Calculated properties

According to PBEsol, orthorhombic AlInAsSb (Pmm2, orthorhombic) has a conventional cell volume of 114.0 Å³ and a number of formula units Z of 1.
According to r2SCAN, tetragonal Mg-Zr-Ag compound Mg2Zr2Ag (I4/mmm, tetragonal) has a volume of the unit cell of 211.2 Å³ and a number of formula units Z of 2.
At the r2SCAN level, hessite (Ag2Te) shows a cell volume V of 276.5 Å³ and a number of formula units Z of 4.
At the r2SCAN level, monoclinic BaMg2Ga2N4 (barium magnesium gallium nitride) (Cm, monoclinic) shows a volume of the conventional unit cell of 240.5 Å³, a number of atoms in the cell of 18 and a volume per atom of 13.36 Å³.
According to PBEsol, AgZrSe2 (P-3m1) has a cell volume (Z = 1) of 82.79 Å³.
At the r2SCAN level, YRhIrGa2 (I-4m2) shows a unit cell volume of 176.7 Å³ and a number of atoms in the cell of 10.
At the PBE level, CuBiOTe (P4/nmm) shows a volume of the conventional unit cell (Z = 2) of 162.1 Å³ and a volume per atom of 20.26 Å³.
According to r²SCAN+U+rVV10, orthorhombic Tl2Fe2Cl7 (thallium iron chloride) (Imma, orthorhombic) has a unit cell volume (Z = 4) of 1135 Å³ and a volume per atom of 25.80 Å³.